* CaGa4O7 (C2/c): r2SCANh cell volume V 645.6 Å³, number of formula units Z 4
* Ac3NiAs6 (P21/m): r2SCAN cell volume 508.8 Å³, number of formula units Z 2
* CoNiAu$_2$Sn$_4$ (P2/m, #10): PBEsol unit cell volume (Z = 1) 152.5 Å³
* LaTeO$_4$F (C2/m, #12): r2SCAN volume of the conventional unit cell (28 atoms) 521.4 Å³, volume per atom 18.62 Å³
* YMg$_2$SbO$_6$ (C2/m, #12): r2SCAN unit cell volume 255.8 Å³, number of atoms in the cell 20
* Sr$_2$MgWN$_4$ (Pmmn, #59): r2SCAN unit-cell volume (Z = 2) 260.0 Å³
* VCoNi$_6$ (Amm2, #38): r2SCAN unit-cell volume (16 atoms) 172.0 Å³
* Mg$_2$HgZnS$_4$ (P3m1, #156): r2SCAN+D3(BJ) unit cell volume 178.5 Å³, number of formula units Z 1, volume per atom 22.31 Å³
* LiAlTa$_2$Nb$_2$O$_{12}$ (C2/m, #12): r2SCAN unit cell volume (Z = 2) 396.4 Å³
* Cu2MnZrSe4 (Fmm2): HSE06 unit-cell volume 775.9 Å³, number of atoms in the cell 32
* Zr4Ag3In (P4/mmm): LDA unit-cell volume (8 atoms) 152.2 Å³
* CaSiOSe$_2$ (P2$_1$2$_1$2$_1$, #19): HSE06 unit cell volume 449.9 Å³, number of atoms in the cell 20
* brannerite-type ZnV2O6 (C2/m): SevenNet-0+D3(BJ) (machine-learned potential) unit cell volume (18 atoms) 203.2 Å³
* Bi$_4$STe$_5$ (Cm, #8): r2SCAN+D3(BJ) cell volume V 672.7 Å³, number of formula units Z 2
* (NH$_4$)$_2$HAsO$_4$ (P2$_1$/c, #14): r2SCAN+rVV10 volume of the conventional unit cell 558.7 Å³, number of atoms in the cell 64
* Re$_3$Si (Fm$\bar{3}$m, #225): HSEsol volume of the unit cell (Z = 4) 218.9 Å³, volume per atom 13.68 Å³
* SnSi$_3$ (P$\bar{4}$m2, #115): MACE-MPA-0 (machine-learned potential) conventional cell volume 95.91 Å³, number of formula units Z 1, volume per atom 23.98 Å³
* HfTaNbC3 (P3m1): PBEsol unit cell volume 68.14 Å³, number of formula units Z 1
* BaLaS2Br (P4/nmm): PBEsol volume of the unit cell 285.0 Å³, number of atoms in the cell 10
* ordered Cd$_{0.75}$Zn$_{0.25}$Te$_{0.25}$Se$_{0.75}$ (Amm2, #38): AM05 conventional cell volume 450.1 Å³, number of atoms in the cell 16, volume per atom 28.13 Å³
* Lu$_2$In$_3$P$_5$ (Pm, #6): r2SCAN+rVV10 unit cell volume 1880 Å³, number of atoms in the cell 80
* TiRh$_3$ (Pm$\bar{3}$m, #221): PBEsol unit cell volume 54.85 Å³, number of atoms in the cell 4
* bcc Cu: LDA unit cell volume 21.78 Å³, number of atoms in the cell 2
* PrH$_2$Br (R$\bar{3}$m, #166): r2SCAN+rVV10 unit cell volume (hexagonal axes) 427.4 Å³, number of formula units Z 6
* Ru2Ge3 (P-4c2): B3LYP volume of the unit cell 317.0 Å³, number of formula units Z 4
* NbMn$_4$Fe (F$\bar{4}$3m, #216): r2SCAN cell volume (24 atoms) 318.2 Å³
* C14 YOs$_2$ (P6$_3$/mmc, #194): SevenNet-0 (machine-learned potential) unit cell volume (12 atoms) 218.5 Å³
* GdC$_4$ (P2$_1$/c, #14): r2SCAN unit-cell volume 233.2 Å³, number of atoms in the cell 20
* LiAgIn$_2$Te$_4$ (Pc, #7): r2SCAN cell volume V (Z = 2) 540.5 Å³, volume per atom 33.78 Å³
* FrPbCO3F (P-6m2): PBEsol unit cell volume (Z = 1) 127.3 Å³
* TaCuAl$_4$ (P4/mmm, #123): LDA conventional cell volume (6 atoms) 103.3 Å³
* CaPbF$_4$ (P4/mmm, #123): PBEsol unit-cell volume 90.99 Å³, number of formula units Z 1